According to HSE06 hybrid DFT, orthorhombic BiAgK2 (Cmcm) has a calculated E_gap of 1.4 eV.
According to r2SCAN meta-GGA, orthorhombic Nb2Ta2Pb3O13 (Pmma) has a mean atomic volume of 15 A^3/atom.
At the a constant relaxation time in r2SCAN with spin-orbit coupling level, hexagonal AuCaAs (P63/mmc) (temperature: 300) shows a Seebeck coefficient S at 300 K and zero doping of 29 uV/K.
According to GLLB-SC, rhombohedral GeC (R-3m) (+2.4% uniaxial deformation along [0001]) has an electron band mass of 0.30 m0.
At the DFT (PBEsol) level, tetragonal RuTaN (P4/nmm) shows an elastic tensor component C33 of 466.5 GPa, an elastic tensor component C44 of 144.8 GPa, an isotropic Poisson ratio (VRH) of 0.280, an isotropic aggregate V_P of 6.248 km/s, a v_t (polycrystal) of 3.454 km/s and a θ_D from the mean sound velocity of 503.5 K.
At the r2SCAN meta-GGA level, monoclinic Ni4Pr3Ba (P2/c) (nonmagnetic calculation) shows a density of 6.80 g cm⁻³ and a DOS at E_F of 0.741 per eV per atom.
According to PET-MAD-S 1.6 (machine-learned potential), trigonal MoNb2 (P-3m1) has a minimum optical phonon frequency ω_min at the Γ point (imaginary modes negative) of 145.8 cm^-1.
According to DFT-LDA, trigonal Li3Cs4F7 (P321) has a mean atomic volume of 21 A^3/atom.
At the self-consistent phonons (a learned potential corrected by r2SCAN, on DFT's structure as the potential relaxed it when warm) level, rhombohedral Al3GaO6 (R3) (temperature: 300) shows a minimum static SCPH frequency in the supercell at 300 K with a machine-learned potential corrected to r2SCAN of 125 cm^-1, a lowest static phonon frequency among unit-cell-doubling modes at 300 K from SCPH using an r²SCAN-corrected interatomic potential of 162 cm^-1, a static frequency of the lowest Γ-point optical phonon at 300 K from SCPH with an r2SCAN-corrected potential of 219 cm^-1, a static frequency of the softest zone-centre optic mode, when that mode is polar, from SCPH at 300 K using an r²SCAN-corrected interatomic potential of 219 cm^-1, an anharmonicity measure σ at 300 K from SCPH with an r2SCAN-corrected potential of 0.18 and a SCPH atomic volume at 300 K using an r2SCAN-corrected potential of 8.87 A^3/atom.
At the r2SCAN meta-GGA level, cubic InY3Br3 (Pm-3m) shows a lowest principal value of ρ_e-ph at 300 K from the r2SCAN functional of 38.17 μΩ·cm, a resistivity anisotropy ρ_max/ρ_min (r2SCAN) of 1, a ρ_ph(77 K) from Ziman's resistivity formula of 6.87 μΩ·cm, a phonon-limited temperature coefficient of resistivity α (r2SCAN, 300 K) of 0.35 % per K, a Drude mean free time of electrons at 300 K from the r2SCAN functional of 17.9 fs and a r2SCAN plasma frequency of 2.68 eV.
According to r2SCAN meta-GGA, orthorhombic AlLiH4 (C2221) has a density of 0.77 g cm⁻³, an E_hull (compound itself excluded from the hull) of 37 meV atom⁻¹ and a cohesive energy E_c of 2.60 eV atom⁻¹. When AlLiH4 (P21/c) is measured, the density is 917 kg/m³ (298 K) and the cohesive energy is 1472.7 kJ/mol (298 K).
According to DFT (PBE), YAgSb2 (P4/nmm) has a DOS within ~0.2 eV of E_F of 0.289 states/eV per atom.
According to HSEsol, orthorhombic AuNa2As (Cmcm) has a calculated lowest direct bandgap of 0.73 eV, a density of 5.96 g cm⁻³ and an E_hull (compound itself excluded from the hull) of -71 meV atom⁻¹.
According to vdW-DF-cx, monoclinic TmO2H2Cl (P21/m) has a density of 5.86 g cm⁻³ and an E_hull (compound itself excluded from the hull) of -38 meV atom⁻¹.
At the WC level, alpha-Ti (P63/mmc) (ε_biax = -1.6% in the (0001) plane) (remark: without LO-TO splitting) shows a maximum zone-center phonon frequency (no LO-TO splitting) of 198 cm^-1.
At the r2SCAN meta-GGA level, Mn2GeSe4 (I-42m) shows a formation energy per atom of -0.7 eV atom⁻¹.